Computed values

crystal	symmetry	method	remark	net magnetic moment [μB per formula unit]
AgAl5S8	F-43m, #216	r²SCAN	-	0.00
Sn2Te3I4	P-3m1, #164	rev-vdW-DF2	-	0.00
Co2Cu2Al	I4/mmm	PBE	another spin order may be lower	1.36
MnNi2	Immm	r²SCAN	-	0.00
AgBiSnSeS2	P3m1, #156	r2SCAN+rVV10	-	0.00
MnCr2CoGe2	P3m1, #156	PBEsol	not the ground state	4.19
PuS	Pm-3m, #221	SOGGA	another spin order may be lower	5.76
Ba2PbTeO6	R-3, #148	r²SCAN	-	0.00
SmHgMo2O8	P-1, #2	r2SCAN+rVV10	4f moments left out	0.00
GaAl7Si16O40(O2)4	P1	r2SCAN+rVV10	-	0.00
Cu2AuPSe4	I-42m, #121	r²SCAN	-	0.00
Ni2Ag3	R-3m, #166	LDA	doubtful	0.43
cubic perovskite BaIrO3	-	PBEsol	doubtful	0.00
W2Rh3Co3	Amm2, #38	AM05	other calculations of this phase find no net moment	0.81
Sc2Cu2Si3	Cmcm, #63	r²SCAN	-	0.00
YP5O14	C2/c	r²SCAN	-	0.00
Hf2ZrN	P63/mmc, #194	r²SCAN	-	0.00
ZrTiAl	P63/mmc, #194	r²SCAN	-	0.00
BaSc2ZrS6	C2/m, #12	r2SCAN+rVV10	-	0.00
CrSi3	Fddd, #70	r²SCAN	-	0.00
rock-salt YSb	Fm-3m	HSE06	-	0.00
Zn3Ni36FeO40	P-1, #2	HSE06	the magnetic order is undecided	4.0
RbKSe	F-43m, #216	r²SCAN	-	0.00
Fe3Co4	R-3, #148	r²SCAN	-	16.33